CeSi (space group Pnma); r2SCAN; atomization energy per atom: 5.06 eV per atom; Fermi-level density of states: 1.15 per eV per atom; γ_band: 5.42 mJ/(mol K²); density: 5.71 g/cc [experimental value: Sommerfeld coefficient 22 mJ/(mol K²) (FeB type, low-temperature value, magnetically ordered state), density 5.67 g/cm³ (X-ray density)]
VFeAl (space group I4mm); r2SCAN; atomization energy per atom: 4.51 eV per atom; Fermi-level density of states: 0.72 per eV per atom; γ_band: 5.07 mJ/(mol K²); density: 5.77 g/cc